Simulation summary

Boltzmann equation in the hybrid HSE06 gives La2SnTe (C2/c) an average phonon broadening relative to mode frequency at 300 K from the BTE with the HSE06 hybrid functional of 0.45 %.